When a randomly mixed alloy of Y₀.₅Sc₀.₅Si (Cmcm) is calculated with r²SCAN, the heat of mixing is 30.1 meV atom⁻¹, the enthalpic interaction parameter is 0.241 eV per shared site, the mass density is 3.95 g/cm3 and the departure of the cell volume from Vegard's law (positive if larger) is 0.5 %.

When a randomly mixed alloy of MgGe₀.₃₇₅Si₀.₆₂₅P₂ (I-42d) is calculated with r²SCAN, the heat of mixing is 0.7 meV atom⁻¹, the enthalpic interaction parameter is 0.013 eV per shared site, the mass density is 2.55 g/cm3 and the departure of the cell volume from Vegard's law (positive if larger) is 0.0 %.

When a random alloy of Ba1.5Sr0.5Nb5O9 (P4/mmm) is calculated with r²SCAN, the heat of mixing is 0.6 meV atom⁻¹, the enthalpic interaction parameter is 0.026 eV per shared site, the mass density is 6.71 g/cm3 and the departure of the cell volume from Vegard's law (positive if larger) is 0.0 %.

When a random alloy of La0.25Y0.75VO4 (I41/amd) is calculated with r²SCAN, the heat of mixing is 6.9 meV atom⁻¹, the enthalpic interaction parameter is 0.219 eV per shared site, the mass density is 4.35 g/cm3 and the departure of the cell volume from Vegard's law (positive if larger) is 0.0 %.

We ran r²SCAN+rVV10 on a random alloy of Ba4GeAsP3 (P-43n) and found that its heat of mixing is 1.5 meV atom⁻¹, its enthalpic interaction parameter is 0.018 eV per shared site, its mass density is 4.59 g/cm3 and its departure of the cell volume from Vegard's law (positive if larger) is 0.0 %.

We ran r²SCAN+U on a randomly mixed alloy of LaRh₀.₇₅Ti₀.₂₅O₃ (Pnma) and found that its heat of mixing is -25.2 meV atom⁻¹, its enthalpic interaction parameter is -0.673 eV per shared site, its net magnetic spin moment μ_spin is 0.00 Bohr magnetons per atom, its mass density is 7.28 g/cm3 and its departure of the cell volume from Vegard's law (positive if larger) is 0.4 %.

We ran r²SCAN on a randomly mixed alloy of Bi₂O₂.₈₃₃S₀.₁₆₇ (P2₁/c) and found that its heat of mixing is 23.2 meV atom⁻¹, its enthalpic interaction parameter is 0.737 eV per shared site, its mass density is 8.86 g/cm3 and its departure of the cell volume from Vegard's law (positive if larger) is 2.1 %.

We ran r²SCAN on a randomly mixed alloy of Mn₁.₂₅Ti₃.₇₅Ge₃ (P6₃/mcm) and found that its heat of mixing is 14.4 meV atom⁻¹, its enthalpic interaction parameter is 0.123 eV per shared site, its net magnetic spin moment μ_spin is 0.49 Bohr magnetons per atom, its mass density is 6.15 g/cm3 and its departure of the cell volume from Vegard's law (positive if larger) is 1.4 %.